Compound	Space group	System	Functional	Result
tetragonal Li₂BeTiO₄	I4̄	-	HSE06	calculated smallest direct gap 6.88 eV; calculated band gap in the presence of spin-orbit coupling 6.80 eV
triclinic ScHfV₂O₆	P1	-	r²SCAN+U	enthalpy of formation -3.2 eV atom⁻¹
cerium(111)/dititanium nitride (111) interface	-	-	r²SCAN+rVV10	work of separation 2.59 J/m2; adhesion energy Wad (capped at twice the metal's surface energy) 2.59 J/m2; Young contact angle θY 36 deg; interface spacing 2.45 angstrom
Ba3Ge6O12N2	P-3	-	r2SCAN	band center of the strongest IR absorption 745 1/cm; absolute infrared intensity of the most intense band 5617 km/mol; IR intensity summed over all modes 13676 km/mol; max. polar LO freq. 882 1/cm
cubic Cs₂PbYbCl₆	Fm3̄m	-	r²SCAN+rVV10	enthalpy of formation -2.2 eV atom⁻¹
orthorhombic Fe₃Co₂Ir	Cmmm	-	r²SCAN + SOC	magnetocrystalline anisotropy K 1.55 MJ/m³; magnetic anisotropy ΔE 0.14 meV per magnetic atom; μ₀H_a 1.8 T; magnetic hardness parameter 0.63; BH_max limit 976 kJ/m³; magnetic polarization J (spin only) 2.22 T
tetragonal Ba₂Pt₄ZnGa₃	P4̄m2	-	r2SCAN	(ρλ)_max (worst transport axis) 30.3 ×10⁻¹⁶ Ω m²
CaIn2SnO6	R3	-	r2SCAN	enthalpy of formation -2.1 eV atom⁻¹
tetragonal Sr₂Rh₄ZnAs₃	P4̄m2	-	r2SCAN	density of electronic states at εF 0.53 per eV per atom
(112̄0)-oriented trigonal ordered Mg₀.₅Cd₀.₅Te surface	P3m1	terminated by MgCdTe₂ over MgCdTe₂, from the bulk band edges	HSE06	CBM depth below vacuum 3.7 eV
orthorhombic SrPtCu	Imma	-	r2SCAN	calculated band gap in the presence of spin-orbit coupling 0.00 eV
tetragonal CsAuCl₃ perovskite	I4/mmm	-	BEEF-vdW	enthalpy of formation -1.2 eV atom⁻¹